Computed values

DFT-HSE06 gives the N_i–Se_Si complex in Si a total spin moment for q = +1 of 0 μB.
DFT-HSE06 gives the Sr_Hf–F_O complex in m-HfO2 (remark: the host may rearrange around F_O–Sr_Hf(+2); a lower state of F_O–Sr_Hf(+2) may be missing) a total spin moment for q = +2 of 1 μB.
DFT-HSE06 predicts that the V_Ga–Si_Ga complex in GaN has a total spin moment for q = -1 of 1 μB and a total spin moment for q = -2 of 0 μB.